Simulation summary

r2SCAN predicts that a (103) slab of Bi$_2$O$_2$Te [No. 139] has a surface energy σ of 0.42 J/m^2.
r2SCAN+rVV10 predicts that a (001) slab of TiNb$_3$Te$_3$I$_5$ [No. 8] (remark: may be polar) has a surface energy σ of 0.47 J/m^2.
mBEEF predicts that the (100) surface of Zn2SiF8 [C2/m] (8.7 Å film) (remark: doubtful: it includes the strain energy of another functional's geometry) has a surface energy σ of 0.57 J/m^2.
r2SCAN+rVV10 gives a (11$\bar{3}$) slab of Y$_7$As$_3$Se$_6$ [No. 12] a surface energy σ of 0.68 J/m^2.